Formula & Symmetry & Functional & Result & measured \\
\hline
K3In2RhO6 & C2/m & r²SCAN & energy above hull 13 meV/atom; cohesive energy 4.11 eV/atom; density 5.46 g/cm³ & - \\
plutonium fluoride PuF3 & P63/mmc & r2SCAN+U & energy above hull 15 meV/atom; density 9.53 g/cm³ & density 9.488 g/cm³ \\